{"formula": "cubic BaGd2O4", "sg": "Fd-3m, #227", "xc": "r2SCAN shifted to the HSE06 gap", "onset of direct absorption at 10 per μm [eV]": 5.46, "direct absorption at 589 nm [per μm]": 0.00, "efficiency of an ideal solar cell 0.5 μm thick by direct absorption [%]": 0.0}
{"formula": "holmium aluminum garnet (Ho3Al5O12)", "xc": "r2SCAN shifted to the HSE06 gap", "onset of direct absorption at 10 per μm [eV]": 7.53, "direct absorption at 589 nm [per μm]": 0.00, "efficiency of an ideal solar cell 0.5 μm thick by direct absorption [%]": 0.0}
{"formula": "cubic La2AlRhO6", "sg": "Fm-3m, #225", "xc": "r2SCAN shifted to the HSE06 gap", "onset of direct absorption at 10 per μm [eV]": 4.70, "direct absorption at 589 nm [per μm]": 0.00, "efficiency of an ideal solar cell 0.5 μm thick by direct absorption [%]": 0.1}
{"formula": "Ba4ScU3O12", "sg": "C2/m", "xc": "r2SCAN+U shifted to the HSE06 gap", "onset of direct absorption at 10 per μm [eV]": 5.22}
{"formula": "monoclinic LiBa3TcO6", "sg": "C2/c, #15", "xc": "r2SCAN shifted to the HSE06 gap", "onset of direct absorption at 10 per μm [eV]": 1.74, "efficiency of an ideal solar cell 0.5 μm thick by direct absorption [%]": 15.6}
{"formula": "Na2O", "sg": "Fm-3m", "xc": "r2SCAN shifted to the HSE06 gap", "onset of direct absorption at 10 per μm [eV]": 3.89, "direct absorption at 589 nm [per μm]": 0.00, "efficiency of an ideal solar cell 0.5 μm thick by direct absorption [%]": 1.2}
{"formula": "orthorhombic Co3OF5", "sg": "Amm2, #38", "xc": "r2SCAN+U shifted to the HSE06 gap", "onset of direct absorption at 10 per μm [eV]": 3.11, "direct absorption at 589 nm [per μm]": 0.00}
{"formula": "tetragonal Cs2CuBrCl6", "sg": "I4/mmm, #139", "xc": "r2SCAN+rVV10 shifted to the HSE06 gap", "onset of direct absorption at 10 per μm [eV]": 1.41, "efficiency of an ideal solar cell 0.5 μm thick by direct absorption [%]": 33.2}
{"formula": "cubic Ba2AuScO6", "sg": "Fm-3m, #225", "xc": "r2SCAN shifted to the HSE06 gap", "onset of direct absorption at 10 per μm [eV]": 3.31, "direct absorption at 589 nm [per μm]": 0.00, "efficiency of an ideal solar cell 0.5 μm thick by direct absorption [%]": 4.3}
{"formula": "cubic Cs2Sr2(CO3)3", "sg": "I213, #199", "xc": "r2SCAN shifted to the HSE06 gap", "onset of direct absorption at 10 per μm [eV]": 7.81, "direct absorption at 589 nm [per μm]": 0.00, "efficiency of an ideal solar cell 0.5 μm thick by direct absorption [%]": 0.0}
{"formula": "cubic double perovskite barium zinc tungstate", "xc": "r2SCAN shifted to the HSE06 gap", "onset of direct absorption at 10 per μm [eV]": 4.86, "direct absorption at 589 nm [per μm]": 0.00, "efficiency of an ideal solar cell 0.5 μm thick by direct absorption [%]": 0.0}
{"formula": "Cs2CaCdCl6", "sg": "Fm-3m", "xc": "r2SCAN+rVV10 shifted to the HSE06 gap", "onset of direct absorption at 10 per μm [eV]": 6.41, "direct absorption at 589 nm [per μm]": 0.00, "efficiency of an ideal solar cell 0.5 μm thick by direct absorption [%]": 0.0}
{"formula": "cubic Cd4Al6O12Se", "sg": "I-43m, #217", "xc": "r2SCAN shifted to the HSE06 gap", "onset of direct absorption at 10 per μm [eV]": 4.63, "direct absorption at 589 nm [per μm]": 0.00, "efficiency of an ideal solar cell 0.5 μm thick by direct absorption [%]": 0.0}
{"formula": "monoclinic LiPuBr3", "sg": "P21/m, #11", "xc": "r2SCAN+rVV10 shifted to the HSE06 gap", "onset of direct absorption at 10 per μm [eV]": 1.20, "efficiency of an ideal solar cell 0.5 μm thick by direct absorption [%]": 33.0}